DFT results

At the r²SCAN+rVV10 level, Sb2STeSe (P2/m) shows a cell volume (Z = 2) of 281.0 Å³.